- Tl2ReCl2Br4 [C2/m]: SevenNet-0 (machine-learned potential) (remark: not the ground state; doubtful: it relaxed to a cell whose proportions differ from the given one's by over 8%) volume of the unit cell 612.2 Å³, number of atoms in the cell 18, volume per atom 34.01 Å³
- hexagonal UPtAs [P6$_3$/mmc, no. 194]: r2SCAN volume of the unit cell 127.3 Å³, number of formula units Z 2
- orthorhombic RbHgSe [Cmcm, no. 63]: WC volume of the unit cell (Z = 4) 363.4 Å³
- tetragonal BeTe [P4$_2$/mnm, no. 136]: PET-OMat-S (machine-learned potential) volume of the unit cell (8 atoms) 191.3 Å³
- monoclinic B2Cu2S5Zn [C2]: HSEsol volume of the unit cell (20 atoms) 296.2 Å³
- rhombohedral MgIn$_2$Ga [R$\bar{3}$m, no. 166]: r2SCAN volume of the unit cell (hexagonal axes, 24 atoms) 608.2 Å³
- senarmontite (Sb$_2$O$_3$): r²SCANh volume of the unit cell (Z = 16) 1444 Å³, volume per atom 18.05 Å³
- rhombohedral Ag$_3$Se$_4$Cl [R3m, no. 160]: HSEsol volume of the unit cell (hexagonal axes, 24 atoms) 632.2 Å³
- Ag2SeBr5 [Cmcm]: r²SCAN+rVV10 volume of the unit cell (Z = 4) 904.0 Å³, volume per atom 28.25 Å³
- monoclinic ordered CdSiP$_{1.5}$Sb$_{0.5}$ [C2, no. 5]: LDA volume of the unit cell (16 atoms) 359.2 Å³
- Rb2PdH6 [Fm-3m]: MS1 volume of the unit cell 635.1 Å³, number of atoms in the cell 36
- tetragonal UCo$_2$Ge$_2$ [P4/mmm, no. 123]: HSE06 (remark: doubtful) volume of the unit cell 168.3 Å³, number of atoms in the cell 10
- tetragonal TiTaW$_2$ [P4/mmm, no. 123]: PW91 volume of the unit cell 66.21 Å³, number of atoms in the cell 4
- monoclinic Tl$_2$HSeBr [P2$_1$/m, no. 11]: MACE-MPA-0 (machine-learned potential) (remark: doubtful: it relaxed to a cell whose proportions differ from the given one's by over 8%) volume of the unit cell 309.9 Å³, number of formula units Z 2, volume per atom 30.99 Å³
- monoclinic Pd$_2$Cl$_5$F$_3$ [Cm, no. 8]: PBEsol volume of the unit cell 373.7 Å³, number of atoms in the cell 20, volume per atom 18.68 Å³
- orthorhombic Nb$_2$O$_5$ [Pbam, no. 55]: MACE-MPA-0 (machine-learned potential) volume of the unit cell (Z = 2) 248.1 Å³